Simulation summary

Crystal  System  Method  Remark  Result
amorphous Al2O3  substitutional Si impurity at the Al site  HSE  this method missed its lab check; a learned potential made the glass  spread (1σ) across sites of the vertical defect level above E_v for charge 0 to +1 0.42 eV; spread (1σ) across sites of the vertical defect level above E_v for charge -1 to 0 0.64 eV
amorphous SiO2  substitutional Sc impurity at the Si site  HSE  this method missed its lab check; a learned potential made the glass; HSE06 spreads holes too much in silica  spread (1σ) across sites of the vertical defect level above E_v for charge 0 to -1 0.40 eV; spread (1σ) across sites of the vertical defect level above E_v for charge -1 to 0 0.14 eV